| Compound | Symmetry | Theory | Result |
|---|---|---|---|
| cadmium mercury sulfide CdHg$_3$S$_4$ | I-42m, No. 121 | DFT (r2SCAN) | volume of the conventional unit cell 415.8 Å³; number of formula units Z 2 |
| CsCl-type RuV | - | DFT (r2SCAN) | volume of the conventional unit cell (Z = 1) 26.63 Å³ |
| CrPd$_{14}$Bi intermetallic | P4/mmm, No. 123 | DFT (r2SCAN) | volume of the conventional unit cell (16 atoms) 246.7 Å³; volume per atom 15.42 Å³ |
| Pb2Bi2Te5 | Cm | PET-OMAD-S (machine-learned potential) | volume of the conventional unit cell (18 atoms) 626.4 Å³ |
| Cu2Ag3Au3 | Immm | DFT (r2SCAN) | volume of the conventional unit cell 254.7 Å³; number of formula units Z 2 |
| Mg$_4$SbAsN | Cmcm, No. 63 | PET-OMAD-S (machine-learned potential) | volume of the conventional unit cell (Z = 4) 508.4 Å³; volume per atom 18.16 Å³ |
| Pb2SO5 | C2/m | DFT (r2SCAN) | volume of the conventional unit cell 501.6 Å³; number of formula units Z 4 |
| zinc tantalum nitride ZnTaN$_2$ | P2$_1$/m, No. 11 | DFT (r2SCAN) | volume of the conventional unit cell 208.0 Å³; number of atoms in the cell 16 |
| magnesium mercury arsenide Mg$_2$HgAs$_2$ | P3m1, No. 156 | PET-OMat-S (machine-learned potential) | volume of the conventional unit cell (5 atoms) 111.8 Å³; volume per atom 22.36 Å³ |
| aluminum vanadium oxide Al$_3$VO$_6$ | Pna2$_1$, No. 33 | DFT (r2SCAN) | volume of the conventional unit cell 379.2 Å³; number of atoms in the cell 40 |
| gallium oxide Ga$_5$O$_6$ | P2$_1$/m, No. 11 | DFT (r2SCAN) | volume of the conventional unit cell 266.0 Å³; number of atoms in the cell 22; volume per atom 12.09 Å³ |
| Al$_5$InAs$_4$Sb$_2$ | P3m1, No. 156 | PET-OMAD-S (machine-learned potential) | volume of the conventional unit cell 307.4 Å³; number of atoms in the cell 12 |
| lanthanum gallium silicide La$_2$GaSi$_2$ | P4/mbm, No. 127 | PET-OMat-S (machine-learned potential) | volume of the conventional unit cell (Z = 2) 242.5 Å³ |
| copper germanide Cu$_5$Ge | R32, No. 155 | MACE-MPA-0 (machine-learned potential) | volume of the conventional unit cell (hexagonal axes, 18 atoms) 225.8 Å³ |
| gallium yttrium antimonide Ga$_3$Y$_2$Sb$_5$ | Imm2, No. 44 | DFT-PBEsol | volume of the conventional unit cell 589.8 Å³; number of atoms in the cell 20; volume per atom 29.49 Å³ |
| ZnCdSi$_2$Sb$_2$P$_2$ | C2, No. 5 | DFT (r2SCAN) | volume of the conventional unit cell 387.0 Å³; number of formula units Z 2 |
| NbBi$_2$Li$_4$SbO$_{12}$ | Imm2, No. 44 | DFT-PBE | volume of the conventional unit cell 620.9 Å³; number of formula units Z 2 |
| Ca$_2$In intermetallic | Pnma, No. 62 | DFT (r2SCAN) | volume of the conventional unit cell (Z = 4) 385.1 Å³ |
| NaCa3Rh3H12 | R-3m | DFT (r2SCAN) | volume of the conventional unit cell (hexagonal axes) 690.3 Å³; number of atoms in the cell 57 |
| CaNiSi2 | Cmcm | DFT-PBEsol | volume of the conventional unit cell 262.0 Å³; number of atoms in the cell 16 |
| potassium cadmium germanide K$_2$CdGe | Cmcm, No. 63 | DFT (r2SCAN) | volume of the conventional unit cell 537.8 Å³; number of formula units Z 4 |
| Li$_7$Mg$_2$ intermetallic | P-31m, No. 162 | DFT (r2SCAN) | volume of the conventional unit cell 188.0 Å³; number of formula units Z 1 |
| FeCo$_7$ intermetallic | Im-3m, No. 229 | DFT (r2SCAN) | volume of the conventional unit cell (Z = 2) 177.0 Å³; volume per atom 11.06 Å³ |
| NaLuTe2 | P63/mmc | DFT (r2SCAN) | volume of the conventional unit cell (Z = 2) 250.1 Å³ |
| potassium gold germanide KAuGe$_2$ | P4/mmm, No. 123 | DFT-PBEsol | volume of the conventional unit cell 171.6 Å³; number of atoms in the cell 4 |
| Sc$_2$CoNiZn$_2$ intermetallic | Pmma, No. 51 | PET-OMat-S (machine-learned potential) | volume of the conventional unit cell (12 atoms) 181.3 Å³; volume per atom 15.11 Å³ |
| SrZnAsF | P4/nmm | DFT (r2SCAN) | volume of the conventional unit cell 153.2 Å³; number of atoms in the cell 8 |
| TaNb$_2$Sn intermetallic | P4/mmm, No. 123 | DFT (r2SCAN) | volume of the conventional unit cell (4 atoms) 75.12 Å³ |
| CdBi2O6 | Pmn21 | DFT (r2SCAN) | volume of the conventional unit cell 256.8 Å³; number of atoms in the cell 18 |
| calcium bismuth oxide Ca$_3$Bi$_2$O | Cmcm, No. 63 | DFT (r2SCAN) | volume of the conventional unit cell 642.0 Å³; number of formula units Z 4 |
| NaH3Se2O6 | P21/c | vdW-DF-cx | volume of the conventional unit cell 282.7 Å³; number of formula units Z 2 |
| GeSb$_2$Te$_4$ | I-4m2, No. 119 | DFT-PBEsol | volume of the conventional unit cell 429.4 Å³; number of formula units Z 2 |